Task: estimate the HSEsol result for cubic BeWO4 (F-43m, No. 216).
Answer: unit-cell volume 468.0 Å³ and number of formula units Z 4

Task: estimate the DFT (r2SCAN) result for IrSbS (Pmn21).
Answer: unit-cell volume (Z = 2) 116.5 Å³ and volume per atom 19.41 Å³

Q: What does r²SCAN+rVV10 give for orthorhombic La4C2Cl5 (Immm, No. 71)?
A: The unit-cell volume is 539.0 Å³ and the number of formula units Z is 2.

Q: What does revPBE+D3 give for cubic perovskite BaSnO3?
A: The unit-cell volume is 71.65 Å³ and the number of formula units Z is 1.

Q: What does DFT (r2SCAN) give for hexagonal BaHfSi3O9 (P-6c2, No. 188)?
A: The unit-cell volume is 396.6 Å³ and the number of formula units Z is 2.

Task: estimate the DFT-PBEsol result for alpha-Sr2VO4 (I4/mmm).
Answer: unit-cell volume (Z = 2) 180.3 Å³

Task: estimate the DFT-PBEsol result for monoclinic Fr4Mg2Se3S (Cm, No. 8).
Answer: unit-cell volume (20 atoms) 732.6 Å³ and volume per atom 36.63 Å³

Task: estimate the SevenNet-0 (machine-learned potential) result for tetragonal Cu4GeSiO8 (I-4, No. 82) (remark: doubtful: it relaxed to a cell whose proportions differ from the given one's by over 8%).
Answer: unit-cell volume 332.6 Å³, number of formula units Z 2 and volume per atom 11.88 Å³

Task: estimate the DFT-PBEsol result for triclinic BaGe2O5 (P-1, No. 2).
Answer: unit-cell volume (16 atoms) 197.8 Å³

Q: What does DFT (r2SCAN) give for orthorhombic YSc2Ge (Cmcm, No. 63)?
A: The unit-cell volume (16 atoms) is 378.9 Å³.

Q: What does DFT (r2SCAN) give for YZr3Si4 (Pmma)?
A: The unit-cell volume (16 atoms) is 296.8 Å³ and the volume per atom is 18.55 Å³.

Task: estimate the DFT (r2SCAN) result for full-Heusler TiFe2Ge (Fm-3m, No. 225).
Answer: unit-cell volume 189.0 Å³ and number of formula units Z 4

Q: What does r²SCAN+rVV10 give for cubic In4SbAs3 (P-43m, No. 215)?
A: The unit-cell volume is 237.8 Å³ and the number of formula units Z is 1.

Task: estimate the PET-MAD-S 1.6 (machine-learned potential) result for tetragonal LaSiAl3 (I4mm, No. 107).
Answer: unit-cell volume 199.1 Å³, number of atoms in the cell 10 and volume per atom 19.91 Å³

Task: estimate the r²SCANh result for triclinic K3LiMo6Se8 (P-1, No. 2).
Answer: unit-cell volume 418.3 Å³ and number of formula units Z 1

Task: estimate the DFT (r2SCAN) result for Si(OH)F3 (C2221).
Answer: unit-cell volume 211.7 Å³, number of formula units Z 4 and volume per atom 8.820 Å³